Computed values

GaB7In4P8As4 (Fmm2, orthorhombic) / r2SCAN / crystallographic density Dx: 4.670 g/cm^3 / ⟨dNN⟩: 2.143 angstrom / a-axis lattice constant: 7.121 angstrom / cell length b: 7.147 angstrom / lattice constant c: 32.20 angstrom / mean nearest-neighbour (NN) distance of gallium for a coordination number of 4: 2.313 angstrom
cadmium monosulfide (R3m, rhombohedral), under 6 GPa / HSE06 / a-axis lattice constant: 4.052 angstrom / lattice constant c: 29.68 angstrom / crystallographic density Dx: 5.117 g/cm^3 / ⟨dNN⟩: 2.478 angstrom / minimum first-shell coordination distance d_min of S: 2.477 angstrom / maximum distance from S to its first-shell neighbors: 2.481 angstrom; vs experiment: CdS (wurtzite, P63mc) at ambient pressure: density = 4.84 g/cm³
Ag6AuSb (P4/mmm, tetragonal) / r2SCAN / PDOS(EF) of silver 4d orbitals per eV per atom of Ag: 0.049 / PDOS(EF) of gold 5d orbitals per eV per atom of Au: 0.062 / PDOS(EF) of antimony 5s orbitals per eV per atom of Sb: 0.068 / PDOS(EF) of antimony 5p orbitals per eV per atom of Sb: 0.61
AlGaAs2/a-Al0.7Ti0.3O1.65 interface / dielectric-dependent PBE0 (remark: a learned potential made the glass; this method failed its lab check) / calculated insulator bandgap Eg: 6.061 eV
Ag4Cd4Ga3AlTe6Se6 (P1, triclinic) / Meep, on r²SCAN with the gap of HSE06 (remark: a lower bound) / extinction ratio of the wire-grid polariser at a wavelength of 248 nm: 66.1 dB
GdNiSi2 (Cmcm, orthorhombic) / r2SCAN / ε2^inter(0.5 eV): 46 / ε2^inter(0.75 eV): 22 / ε2^inter(1 eV): 17 / ε2^inter(1.25 eV): 18 / ε2^inter(1.5 eV): 17 / ε2^inter(2 eV): 17
Ra2PmRuO6 (Fm-3m, cubic) / r2SCAN / non-4f contribution to the total magnetic moment: 0.00 μB per formula unit
SmAsTe (Pnma, orthorhombic) / r²SCAN+rVV10 / minimum As–As interatomic distance: 2.61 angstrom / first-neighbor distance r(Sm–As): 3.04 angstrom / first-neighbor distance r(Sm–Te): 3.15 angstrom
CsRb2I3 (P-3m1, trigonal) / PET-MAD-S 1.6 (machine-learned potential) / softest optical mode frequency at q = 0 (negative if unstable): 37.19 cm-1
Cs2LiCo(CN)6 (Fm-3m, cubic) / r2SCAN / ΔE_hull: 49 meV atom⁻¹ / crystal binding energy relative to isolated atoms: 5.39 eV per atom / crystallographic density Dx: 2.83 g/cm^3
SrP7 (P21/c) / r2SCAN / average Bader charge of Sr: 1.50 e / average Bader charge of P: -0.21 e
MnTiTeO6 (P-31c) / HSE06 / calculated E_gap: 3.08 eV
ScInSeS (R3m) / r2SCAN / elastic modulus c11: 78.9 GPa / elastic modulus c12: 20.6 GPa / elastic modulus c13: 10.0 GPa / elastic modulus c33: 51.5 GPa / elastic modulus c44: 11.9 GPa / elastic modulus c14: -1.0 GPa
Mg2AlSn (I4/mmm) / HSE06 / softest optical mode frequency at q = 0 (negative if unstable): 130.3 cm-1
(111) C15 CaIr2 surface / r2SCAN / r2SCAN molecular adsorption energy of N2: -1.46 eV
SrPt5Si2 (Immm, orthorhombic) / r2SCAN / strontium electric field gradient (Vzz): 3.59 ×10²¹ V/m² / EFG asymmetry parameter η at the Sr site: 0.29 / unsigned quadrupole coupling constant (QCC) of Sr: 26.5 MHz / highest-frequency Sr NQR line: 4.38 MHz / silicon electric field gradient (Vzz): 3.58 ×10²¹ V/m² / EFG asymmetry parameter η at the Si site: 0.01
Pb3CdSnTe5 (R3m, rhombohedral) / PET-OMAD-S (machine-learned potential) (remark: without LO-TO splitting) / maximum zone-center phonon frequency (no LO-TO splitting): 131 cm-1
(101) Sr2ZrO4 surface (Pbam, orthorhombic), terminated by O over O and Sr / r2SCAN / calculated band gap energy at the crystal face: 3.35 eV
C11H8ClN3O (P-1, triclinic) / r²SCAN+rVV10 shifted to the HSE06 gap / refractive index for 589 nm light polarised at an angle of 20° to the b-axis: 1.55 / principal refractive index at 589 nm (axis close to the bc-plane normal): 1.97 / refractive index at 589 nm at 29° to the c axis: 2.27
SrLa2Bi3 (P-3m1) / r²SCAN+rVV10 / bulk modulus: 43 GPa
ZrVTe4 (P2/m), sheet, 2 layers / r²SCAN+D3(BJ) / cleavage energy: 0.45 J/m^2
Ba4Se3Cl (I4/mmm, tetragonal) / r²SCAN+rVV10 / chlorine electric field gradient (Vzz): -0.53 ×10²¹ V/m² / EFG asymmetry parameter η at the Cl site: 0.00 / unsigned quadrupole coupling constant (QCC) of Cl: 1.05 MHz / highest-frequency Cl NQR line: 0.524 MHz
Mg3Ag4Zn2In2 (P-3m1) / r2SCAN / ħω_p: 6.24 eV / root-mean-square Fermi velocity: 11.1 ×10⁵ m/s / ρλ: 14.9 ×10⁻¹⁶ Ω m² / minimum plasma frequency: 5.58 eV / plasma frequency along the direction where it is highest: 6.54 eV / ρλ product along the best axis: 14.0 ×10⁻¹⁶ Ω m²
rhombohedral LaOF (R-3m), O 1s core level, reference: IrO2, in space group 136 / r2SCAN / core-level binding energy referenced to the VBM: 527.28 eV / shift in binding energy: -2.72 eV / core-level shift excluding final-state screening: -4.21 eV / core-hole screening contribution to the binding energy shift: 1.49 eV